First-principles data

| crystal | space group | system | functional | remark | formation energy from the elements [eV per atom] | measured |
|---|---|---|---|---|---|---|
| Pd5Ge3 | C2/c | - | r2SCAN | - | -0.4 | - |
| Pu2Ti2O7 | C2/m | - | r2SCAN | - | -3.4 | - |
| TmRh3B | Pm-3m | - | r2SCAN | - | -0.9 | - |
| Mg2ScTa3N6 | C2/m | - | r2SCAN | - | -1.4 | - |
| Na3Cd2PaS6 | C2/m | - | r2SCAN | - | -1.4 | - |
| CsRbCu2SSe | Cm | periodic 2/2 multilayer | r2SCAN | - | -0.9 | - |
| AuInSnSe3 | Cmcm | - | r2SCAN+rVV10 | - | -0.4 | - |
| TbMgGa | P-62m | - | r2SCAN+rVV10 | - | -0.6 | - |
| AcMgTlH | P4/nmm | - | r2SCAN | - | -0.5 | - |
| CsLaTe3O8 | P-1 | - | r2SCAN | - | -1.8 | - |
| Sr2Au6Ge | Fm-3m | - | TPSS | doubtful: it includes the strain energy of another functional's geometry | -0.4 | - |
| ordered Sn0.875Si0.125 | P-43m | - | r2SCAN | - | 0.1 | - |
| titanium monosulfide | P63/mmc | - | PBEsol | - | -1.6 | formation enthalpy -65 kcal/mol (298 K) |
| Ta2Ru3Al | P4/mmm | - | r2SCAN | - | -0.6 | - |
| CuIn5 | P4/mmm | - | r2SCAN | - | 0.1 | - |
| Sc3As2S | P-3m1 | - | r2SCAN | - | -1.8 | - |
| NbS2Cl2 | C2/m | - | revTPSS | it relaxed far from the starting structure | -1.1 | - |
| SrMnAl3 | Pm-3m | - | r2SCAN | - | -0.2 | - |
| ZrFe4B | P6/mmm | - | r2SCAN | - | -0.2 | - |
| Y5RhAg4 | P4/mmm | - | r2SCAN | - | -0.4 | - |
| SrMg2Sb2O8 | R-3 | - | r2SCAN | - | -2.1 | - |
| Rh2In | Pnma | - | r2SCAN | - | -0.2 | - |
| RbKCu2H4 | F-43m | - | HSE06 | - | -0.1 | - |
| germylsodium | P21/m | - | SG4 | - | 0.0 | - |